Computed values

We ran r2SCAN on Fe<sub>3</sub>Pt<sub>5</sub> in C2/c, #15 and found that its net spin moment is 1.47 Bohr magnetons per atom.
When CaIn7 in Fm-3m is calculated with r²SCAN, harmonic, the maximum phonon frequency (r2SCAN) is 183 cm⁻¹, the r2SCAN minimum phonon frequency ω<sub>min</sub> over cell-doubling modes (< 0 if imaginary) is 22 cm⁻¹, the upper bound over lower bound of the lowest forbidden phonon frequency range (DFT-r2SCAN, 1 if there is none) is 1.58 and the volumetric heat capacity at 298 K in the harmonic approximation (r2SCAN) is 1.56 MJ/(m³·K).
When a nitrogen–silicon defect pair (N<sub>O</sub>–Si<sub>Hf</sub>) in monoclinic HfO<sub>2</sub> in P2<sub>1</sub>/c, #14 is calculated with HSE06 (remark: N_O–Si_Hf(+5) can rearrange into a lower defect; the host may rearrange around N_O(+6); N_O(+6) may not be converged), the binding energy E<sub>b</sub> (positive = bound) for Fermi level at the host's own trapped hole's level is 1.46 eV.
We ran r2SCAN on MnRh<sub>3</sub>Zn<sub>3</sub> in R-3m, #166 and found that its volume-specific absorption cross-section σ<sub>abs</sub>/V of a small sphere in H₂O (400–700 nm) is 15 μm²/μm³ and its volume-specific absorption cross-section σ<sub>abs</sub>/V of a small sphere in H₂O (700–1350 nm) is 6.0 μm²/μm³.
We ran B3LYP on S in P3<sub>2</sub>21, #154 and found that its calculated lowest direct band-gap energy E<sub>dir</sub> is 3.880 eV.
We ran PBEsol on AgGa<sub>3</sub>As<sub>2</sub>Te<sub>2</sub> in P-4m2, #115 and found that its incompressibility is 57 GPa.
We ran mTASK on Ca<sub>2</sub>VO<sub>3</sub> in P-3m1, #164 (remark: not the ground state) and found that its maximum spin magnetic moment on a single atom is 2.773 μ_B.
When Al on Si's site in CdSiSb2 in I-42d is calculated with HSE06, the ε(0/1−) − E<sub>v</sub> is 0.01 eV and the E<sub>c</sub> − ε(0/1−) is 0.93 eV.
When HfCu<sub>4</sub>ZnAl<sub>2</sub> in R-3m, #166 is calculated with r2SCAN, the electric field gradient (EFG) V<sub>zz</sub> at hafnium nuclei is -12.3 ×10²¹ V/m², the Hf quadrupolar asymmetry parameter η<sub>Q</sub> is 0.00, the magnitude of e²qQ/h at the Hf site is 1000 MHz, the highest NQR transition frequency for Hf is 214 MHz, the electric field gradient (EFG) V<sub>zz</sub> at zinc nuclei is 0.65 ×10²¹ V/m² and the Zn quadrupolar asymmetry parameter η<sub>Q</sub> is 0.00.
We ran r²SCAN+SOC on holes in NdPdAs in P63/mmc (remark: The undoped crystal's own electrons and holes change the coefficient by 10 μV/K or more up to 10²⁰ per cm³ at 300 K, up to 10²¹ at 600 K and up to 10²¹ at 900 K, and the second set's often at heavier doping and lower temperature too. Those values, of which some even have their sign reversed, hang on the overlap, and on giving electrons and holes the same relaxation time. r2SCAN can close a real gap. In the DFT code and without spin-orbit coupling, HSE06 gives these bands no gap) and found that its thermopower at 600 K for a doping level of 1e+18 cm⁻³ is -13 μV/K, its thermopower at 600 K for a doping level of 1e+19 cm⁻³ is -13 μV/K, its thermopower at 600 K for a doping level of 1e+20 cm⁻³ is -10 μV/K and its thermopower at 600 K for a doping level of 1e+21 cm⁻³ is 15 μV/K.
When Mn<sub>3</sub>FePb<sub>2</sub>F<sub>12</sub> in C2, #5 is calculated with HSE06, the net spin moment is 1.06 Bohr magnetons per atom.
We ran r2SCAN on ScHf3Fe4 in R-3m and found that its Bader volume averaged over Sc sites is 10.0 Å3, its Bader volume averaged over Hf sites is 13.7 Å3 and its Bader volume averaged over Fe sites is 17.4 Å3.
When Cu₂HgSnTe₃Se in Cm is calculated with r²SCAN+rVV10, the lattice vibrational free energy at 50 K is 20 meV atom⁻¹, the lattice vibrational free energy at 100 K is 12 meV atom⁻¹, the lattice vibrational free energy at 200 K is -17 meV atom⁻¹, the lattice vibrational free energy at 298 K is -57 meV atom⁻¹, the lattice vibrational free energy at 600 K is -226 meV atom⁻¹ and the lattice vibrational free energy at 1000 K is -509 meV atom⁻¹.
When TiNbC in R-3m is calculated with SevenNet-0 (machine-learned potential), the lowest optical-branch frequency at the BZ center (negative for an imaginary mode) is 58.26 cm⁻¹.
When LaGaO<sub>3</sub> in Imma, #74 is calculated with r2SCAN, the θ<sub>D</sub>^el is 446.5 K.
We ran HSE06 on ordered Rb<sub>0.5</sub>Li<sub>0.5</sub>PbCl<sub>3</sub> in R3, #146 and found that its calculated E<sub>g</sub> (direct) is 4.32 eV, its calculated SOC-corrected band gap is 3.16 eV and its calculated SOC-corrected minimum direct gap is 3.21 eV.
We ran r2SCAN on Mg<sub>2</sub>Cu in Fddd, #70 and found that its incompressibility is 62 GPa.
When ZnInPO in Pmc2<sub>1</sub>, #26 is calculated with PBEsol, the reflectivity at 589 nm is 29.21 %, the index of refraction n for 589 nm light is 3.149, the extinction coefficient k at 589 nm is 0.761, the index of refraction n for 193 nm light is 1.626 and the extinction coefficient k at 193 nm is 1.926.
We ran r²SCAN+rVV10 with HSE06 band edges on a selenium vacancy (V<sub>Se</sub>) in Ca<sub>2</sub>Bi<sub>2</sub>Se<sub>5</sub> in P-3m1, #164 (2d position, fractional coordinates 1/3, 2/3, 0.41) and found that its ε(0/2−) − E<sub>v</sub> is 1.34 eV and its E<sub>c</sub> − ε(0/2−) is 0.10 eV.
We ran DD-RSH-CAM on a selenium dopant on a sulfur site (Se<sub>S</sub>) (6-fold site) in La<sub>3</sub>NOS<sub>2</sub> in C2/m, #12 (substitution level 1/8) and found that its calculated widest DOS gap near the Fermi level E<sub>F</sub> is 3.307 eV and its calculated HOMO-LUMO gap is 3.307 eV.
We ran r2SCAN on Pd<sub>5</sub>ZnS in P4/mmm, #123 and found that its critical temperature for superconductivity with Coulomb parameter μ* = 0.10 is 0.00 K and its critical temperature for superconductivity with Coulomb parameter μ* = 0.16 is 0.00 K.
We ran r2SCAN on ordered Ta<sub>1.5</sub>Nb<sub>1.5</sub>Ir in R32, #155 and found that its Drude plasma frequency is 3.85 eV, its root-mean-square Fermi velocity is 5.03 ×10⁵ m/s and its bulk resistivity × electron mean free path is 17.3 ×10⁻¹⁶ Ω m².
We ran r2SCAN on Ag<sub>3</sub>AlF<sub>6</sub> in P2<sub>1</sub>/c, #14 and found that its E_above_hull is 3 meV atom⁻¹, its cohesive energy (E<sub>coh</sub>) is 4.01 eV atom⁻¹ and its theoretical density is 5.83 g/cm³.
We ran r²SCAN+rVV10 on InSiS3 in C2/m (at 600 K) and found that its ω at 50% κ<sub>ph</sub> accumulation is 70 cm⁻¹ and its ω at 90% κ<sub>ph</sub> accumulation is 400 cm⁻¹.
When C<sub>7</sub>H<sub>5</sub>Cl<sub>2</sub>O<sub>2</sub>Re in P2<sub>1</sub>/m, #11 is calculated with r²SCAN+rVV10, the shear modulus is 5.9 GPa, the elastic modulus (E) is 15.3 GPa, the Poisson's ratio ν is 0.29, the theoretical density is 2.95 g/cm³, the bulk modulus B is 12.4 GPa and the universal elastic anisotropy (A<sub>U</sub>) is 3.1.
When the (001) face of FeZn<sub>2</sub> in I4<sub>1</sub>/amd, #141 (21.8 Å slab) is calculated with WC, the DOS within ~0.2 eV of E<sub>F</sub> is 0.579 states/eV per atom, the spin polarization near the Fermi level is -45.77 % and the maximum spin magnetic moment on a single atom is 2.367 μ_B.
When Mg on B's site next to a vacancy of B in BN in F-43m is calculated with HSE06 (remark: Mg_B–v_B(-4) may not be converged; Mg_B–v_B can rearrange into a lower defect; v_B(-3) may not be converged), the binding energy E<sub>b</sub> (positive = bound) for Mg<sub>B</sub><sup>1-</sup> + V<sub>B</sub><sup>3-</sup> -> (Mg<sub>B</sub>–V<sub>B</sub>)<sup>4-</sup> is -1.77 eV.
When Sr<sub>3</sub>Cr<sub>2</sub>TiO<sub>9</sub> in C2, #5 is calculated with r²SCAN+U shifted to the HSE06 gap, the 589 nm refractive index for polarization 41° off the c-axis is 2.51, the refractive index along the b axis at 589 nm is 2.51 and the index of refraction at 42° to the a-axis for a wavelength of 589 nm is 3.18.
When InAlB2As4 in Pmm2 is calculated with HSE06, the calculated band-gap energy is 0.80 eV.
We ran r2SCAN on Ta2As in Pnnm and found that its electron occupation of the 5d subshell per tantalum atom is 4.1, its barycentre of the filled part of the Ta 5d band referenced to the Fermi energy is -2.97 eV, its electron occupation of the 4s subshell per arsenic atom is 1.4, its barycentre of the filled part of the As 4s band referenced to the Fermi energy is -13.11 eV, its electron occupation of the 4p subshell per arsenic atom is 3.6 and its barycentre of the filled part of the As 4p band referenced to the Fermi energy is -5.34 eV.
When SnS<sub>2</sub> in R-3m, #166 is calculated with r²SCAN+SOC, the valence-band spin splitting is 0.00 meV, the linear spin-splitting coefficient for holes is 0.00 eV Å, the conduction-band spin splitting is 0.00 meV and the CB spin-splitting coefficient α is 0.00 eV Å.
We ran PET-MAD-S 1.6 (machine-learned potential) on Nb<sub>2</sub>AlC MAX phase (+1.2% strain applied along the [11-20] axis) and found that its E<sub>strain</sub> is 1.581 meV atom⁻¹ and its uniaxial stress σ (positive in tension) is 2.949 GPa.